| Crystal | Space group | Method | Remark | Result |
|---|---|---|---|---|
| corundum vanadium(III) oxide | - | CHGNet 0.3.0 (machine-learned potential) | doubtful: it relaxed to a cell whose proportions differ from the given one's by over 8% | unit cell volume (hexagonal axes, 30 atoms) 322.6 Å³ |
| Rb2LiCdF6 | Fm-3m | PET-MAD-S 1.6 (machine-learned potential) | - | volume of the unit cell 592.1 Å³; number of formula units Z 4 |
| BeZn3S4 | P-4m2 | GGA-PBEsol | - | unit cell volume 143.0 Å³; number of atoms in the cell 8 |
| CsW2N6 | Fd-3m | PET-MAD-S 1.6 (machine-learned potential) | - | volume of the unit cell (72 atoms) 1274 Å³ |
| TiHfSe4 | Imma | GGA-PBE | - | unit cell volume 583.2 Å³; number of formula units Z 4 |
| CuNbO3 | R3c | r2SCAN+rVV10 | - | conventional cell volume (hexagonal axes) 329.4 Å³; number of formula units Z 6 |
| CuScS2 | P3m1 | r2SCAN+rVV10 | - | conventional cell volume (Z = 1) 71.64 Å³; volume per atom 17.91 Å³ |
| Rb3AuSn4 | Pmmn | HSE | - | cell volume (16 atoms) 646.5 Å³ |
| YSc2N3 | C2/c | PET-OMat-S (machine-learned potential) | - | conventional cell volume (Z = 4) 303.1 Å³; volume per atom 12.63 Å³ |
| Nb6V3O11 | C2/m | r2SCAN+U | - | volume of the conventional unit cell (40 atoms) 469.6 Å³ |
| IrNiGe4 | P4/mmm | r²SCAN | - | volume of the unit cell (6 atoms) 97.24 Å³ |
| Tl3Pb2SbS6 | C2/m | r2SCAN+rVV10 | - | volume of the unit cell 629.8 Å³; number of formula units Z 2 |